Formula  Space group  Functional  Result
CaGeS4Tl2  I-42m, no. 121  HSE06  unit cell volume (16 atoms) 419.3 Å³
BiSbTe3  R3m, no. 160  PBEsol+D3(BJ)  unit cell volume (hexagonal axes) 474.6 Å³; number of atoms in the cell 15; volume per atom 31.64 Å³
Li2O4PbTi  Pmn21, no. 31  r2SCAN  unit cell volume (Z = 2) 208.0 Å³
platinum monogermanide (PtGe)  R-3m, no. 166  r²SCAN+SOC  unit cell volume (hexagonal axes) 210.1 Å³; number of formula units Z 6; volume per atom 17.51 Å³
Br6Ca2Mn  C2/m, no. 12  rVV10  unit cell volume 547.9 Å³; number of atoms in the cell 18
ordered BaGa0.5Al0.5  R3m, no. 160  r²SCAN+D3(BJ)  unit cell volume (hexagonal axes, 12 atoms) 476.6 Å³; volume per atom 39.72 Å³
Al4B3Sb7  Imm2, no. 44  PBEsol  unit cell volume (28 atoms) 671.5 Å³; volume per atom 23.98 Å³
AgBa2O4  I4/mmm, no. 139  r²SCANh  unit cell volume (Z = 2) 224.3 Å³
CdAl2S4  P-42m  r2SCAN  unit cell volume (Z = 1) 158.0 Å³
germanium carbide (GeC)  P63/mmc, no. 194  PBEsol  unit cell volume 41.83 Å³; number of atoms in the cell 4
Au5CaMg  I-4m2, no. 119  HSE12s  unit cell volume 275.6 Å³; number of formula units Z 2
Cr3N  P6322  r²SCAN+rVV10  unit cell volume (Z = 2) 79.52 Å³